Simulation summary

Crystal; Symmetry; Method; Result
lithium zinc nitride; F-43m; PBEsol; "unit cell volume (12 atoms) 114.7 Å³; volume per atom 9.562 Å³"
Mn3CdB; Pm-3m; r2SCAN; unit cell volume (Z = 1) 71.30 Å³